Within DFT (r2SCAN), ScGa3Al2 (Cmmm) is found to have a width of the photon-energy range with hyperbolic dispersion of 0.00 eV and a mean interband ε″ (800–2500 nm) of 75.